We ran r²SCAN on Ba3PdAl10O20 (space group C2/m) and found that its square root of the per-axis mean-square displacement (MSD) of Ba at 298 K is 0.090 Å, its square root of the per-axis mean-square displacement (MSD) of Pd at 298 K is 0.052 Å, its square root of the per-axis mean-square displacement (MSD) of Al at 298 K is 0.064 Å and its square root of the per-axis mean-square displacement (MSD) of O at 298 K is 0.082 Å.

We ran HSE on the Mg3Y3Au2Ga(10-10) surface (space group P-62m) (t_film = 19.7 Å) and found that its workfunction is 3.30 eV.

We ran r²SCAN+U on ZnNi4O8 (space group R-3m) and found that its TCW is -63 K.

When the MgS(100) (Fm-3m)/Si(110) (Fd-3m) interface, lattice match 4 is calculated with r²SCAN+rVV10 with HSE06 band edges, the valence-band offset (MgS minus Si) is -2.94 eV and the conduction-band offset (MgS minus Si) is -0.224 eV.